a Sn2La4O(103) slab (space group I4/mmm) (top layer half a plane of La, then La and Sn) was studied in r²SCAN, where its azimuthally averaged tensile surface stress equals 0.6 N/m. The (101) surface of Pd5TlAs (space group P4/mmm) (ending in half a plane of Pd over Pd and Pd) was studied in r²SCAN, where its azimuthally averaged tensile surface stress equals 0.5 N/m. The (011) surface of Sc5As4Te (space group Immm) (ending in half a plane of Te over Sc) was studied in r²SCAN, where its azimuthally averaged tensile surface stress equals 1.0 N/m. a Heusler AlHfPd2(100) slab (space group Fm-3m) (top layer half a plane of Pd, then HfAl) was studied in r²SCAN, where its azimuthally averaged tensile surface stress equals 2.9 N/m. Within r²SCAN, the (100) surface of wurtzite-derived Mg2SbN3 (space group Cmc21) (ending in Mg over N) is found to have an azimuthally averaged tensile surface stress of 0.2 N/m. The (021) surface of Fe6Ge5 (space group C2/m) (ending in 3 Ge over 2 Fe) was studied in r²SCAN, where its azimuthally averaged tensile surface stress equals 1.7 N/m. a ZnRu3V2(101) slab (space group P4/mmm) (top layer VRu, then RuZn) was studied in r²SCAN, where its azimuthally averaged tensile surface stress equals 2.0 N/m. Within r²SCAN, a WAl2O6(0001) slab (space group P-31m) (top layer half a plane of Al, then 3 O) is found to have an azimuthally averaged tensile surface stress of -8.0 N/m. a Pt2BaP(101) slab (space group I41/amd) (top layer half a plane of Pt, then Ba) was studied in r2SCAN+rVV10, where its azimuthally averaged tensile surface stress equals 0.0 N/m. a CuTmSi(10-10) slab (space group P63/mmc) (top layer CuSi, then 2 Tm) was studied in r²SCAN, where its azimuthally averaged tensile surface stress equals 1.2 N/m. a PtCs2Cl4(100) slab (space group P4/mmm) (top layer half a plane of Cs, then 2 Cl) was studied in r2SCAN+rVV10, where its azimuthally averaged tensile surface stress equals -0.1 N/m. Within r²SCAN, an Al3RhY10(10-10) slab (space group P63/mmc) (top layer half a plane of Y, then Y) is found to have an azimuthally averaged tensile surface stress of 1.3 N/m.